First-principles data

KAu(IO3)4 [P1, No. 1] (T = 300 K) was studied in r²SCAN, where its cubic anharmonic force as a percentage of the harmonic force at classical thermal displacements equals 16, its 4ph percentage of the scattering rate of heat-carrying modes equals 18 and its Wigner coherence term as a percentage of total κL equals 29.
Within r²SCAN+rVV10, orthorhombic SrBi2Ta2O9(100)/rhombohedral NdAlO3(01-12) is found to have a shortest nearest-neighbor distance across the interface of 2.11 Å.
TiTa2W8 [C2/m, No. 12] was studied in SOGGA11 (remark: doubtful: it includes the strain energy of another functional's geometry), where its ΔEf equals -0.06 eV per atom.
Within GGA-PBEsol, ScBiSe3 [P21/m, No. 11] is found to have an atomic volume of 27.1 Å^3/atom.
ScRhCuSn [F-43m, No. 216] was studied in r²SCAN, where its 5s orbital population per Sn atom (occupied states) equals 1.3, its EF-referenced center of mass of the occupied Sn 5s partial DOS equals -8.48 eV, its 5p orbital population per Sn atom (occupied states) equals 3.2 and its EF-referenced center of mass of the occupied Sn 5p partial DOS equals -3.63 eV.
Within r²SCAN, Sc5PtAg4 [P4/mmm, No. 123] is found to have a partial DOS of Sc 3d states at EF per eV and Sc atom of 0.83, a partial DOS of Pt 5d states at EF per eV and Pt atom of 0.20 and a partial DOS of Ag 4d states at EF per eV and Ag atom of 0.065.
Within r²SCAN, Ir3In2S2 [R-3m, No. 166] is found to have a 3p orbital population per S atom (occupied states) of 4.3 and an EF-referenced center of mass of the occupied S 3p partial DOS of -4.76 eV.
Within MACE-MPA-0 (machine-learned potential), K2InGaS4 [I-4] is found to have a lowest ω_opt(Γ) (< 0 if imaginary) of 52.51 cm-1.
LuNbO4 [C2/m] was studied in r²SCAN, where its stiffness matrix element C44 equals 15.3 GPa, its stiffness matrix element C55 equals 29.8 GPa, its stiffness matrix element C66 equals 36.6 GPa, its stiffness matrix element C15 equals 2.6 GPa, its stiffness matrix element C25 equals 0.5 GPa and its stiffness matrix element C35 equals 15.3 GPa.
Within HSE, Ni on In's site in amorphous InGaZnO4 (remark: this method failed its lab check; a learned potential made the glass) is found to have a site-to-site spread (1σ) of the (0/-1) transition level above the valence band maximum of 0.30 eV.
The (010) surface of MgCu2SiSe3Te [Cm] (4.1 Å film) was studied in HSE, where its computed minimum vertical band gap equals 2.616 eV.
AgCu2PSe4 [I-42m, No. 121] was studied in HSE06 + SOC, where its a-axis electrical conductivity per relaxation time σ/τ of the undoped material at 600 K equals 2.1e-05 ×10¹⁸ per Ω m s, its a-axis electrical conductivity per relaxation time σ/τ of the undoped material at 900 K equals 0.0026 ×10¹⁸ per Ω m s, its c-axis electrical conductivity per relaxation time σ/τ of the undoped material at 600 K equals 2.4e-05 ×10¹⁸ per Ω m s and its c-axis electrical conductivity per relaxation time σ/τ of the undoped material at 900 K equals 0.0025 ×10¹⁸ per Ω m s.